DFT results

crystal & space group & theory & result \\
\hline
PbGe₁₂Si₁₁O₄₈ & C2, #5 & r2SCAN & unit cell volume (Z = 2) 1909 Å³ \\
Sb & Cccm, #66 & r2SCAN+rVV10 & cell volume (8 atoms) 253.8 Å³ \\
MnSn3O8 & Pmmm & r2SCAN+rVV10 & unit cell volume 813.6 Å³; number of atoms in the cell 72 \\
CGeSi₁₀ & Cm, #8 & PBEsol & unit cell volume (Z = 2) 440.9 Å³ \\
Ti₈O₅N₃F₈ & P4/mmm, #123 & PBEsol & cell volume V 253.7 Å³; number of atoms in the cell 24 \\
Y₄GeSi₃O₁₄ & Pm, #6 & r2SCAN & cell volume 287.1 Å³; number of formula units Z 1; volume per atom 13.05 Å³ \\
Ni2Si & Pnma & SevenNet-0 (machine-learned potential) & unit cell volume (Z = 4) 131.3 Å³ \\
TaMo₂ & Fd3̄m, #227 & PET-OMAD-S (machine-learned potential) & unit cell volume (24 atoms) 397.7 Å³ \\
gahnite (ZnAl₂O₄) & - & PBEsol & volume of the conventional unit cell 531.0 Å³; number of formula units Z 8; volume per atom 9.481 Å³ \\
Mo₄W & P1̄, #2 & r2SCAN & cell volume V 78.42 Å³; number of atoms in the cell 5 \\
Na₂AcCmPo₄ & P2/m, #10 & r2SCAN & unit cell volume (8 atoms) 299.9 Å³; volume per atom 37.49 Å³ \\
Al₄As₃P & Cm, #8 & PBEsol & unit-cell volume 356.4 Å³; number of atoms in the cell 16 \\
Y₄Ir₂AgAuC₂ & I4/mmm, #139 & MACE-MPA-0 (machine-learned potential) & cell volume V 395.8 Å³; number of formula units Z 2 \\
Li3IrPd4Cd4In4 & P4/mmm & r2SCAN+rVV10 & unit cell volume 269.8 Å³; number of atoms in the cell 16 \\
Ga₄P₃As & Amm2, #38 & r2SCAN+D4 & unit cell volume 329.6 Å³; number of atoms in the cell 16 \\
Sn2S3Se & Cm & r2SCAN+D3(BJ) & unit cell volume 286.1 Å³; number of formula units Z 2 \\